DFT results

tetragonal ThFe2Si2 (I4/mmm) was studied in r2SCAN+rVV10, where its G equals 93 GPa and its elastic modulus (E) equals 220 GPa.
Electrons in monoclinic CsAuSe3 (C2/c) was studied in r2SCAN + SOC, where its maximum power factor divided by relaxation time at 300 K with a Seebeck coefficient magnitude of at least 100 μV/K equals 2.9 ×10¹⁰ W/(m K² s).
tetragonal LaPtGeO (P4/nmm) was studied in DFT-r2SCAN, where its unscreened Drude plasma energy equals 4.22 eV, its smallest principal Drude plasma energy ħω_p equals 0.41 eV, its lowest plasmon frequency equals 14.06 eV, its interband absorption edge equals 0.30 eV, its solar-weighted absorptance of an optically thick sample equals 55 % and its T_lum (film thickness 10 nm) equals 45 %.
tetragonal LaCu2 (I4_1/amd) was studied in DFT-r2SCAN, where its lightness (L*) equals 83, its a* coordinate in CIELAB color space equals 3, its b* value equals 17 and its metric chroma C*ab equals 17.